Simulation summary

crystal & symmetry & method & remark & result \\
\hline
CuP$_2$MoSe$_6$ & C2/c & optPBE-vdW & another spin order may be lower & total magnetic moment per formula unit 3.00 μB \\
Mn$_2$FeNi & Cmmm & PBEsol & doubtful; another spin order may be lower & magnetic moment per formula unit 1.51 μB \\
La$_2$Cd$_3$Pb$_3$ & Pmmm & r2SCAN & - & net magnetic moment 0.00 μB per formula unit \\
HfSe$_2$I$_2$ & C2/m & r2SCAN+rVV10 & - & net magnetic moment per formula unit 0.00 μB \\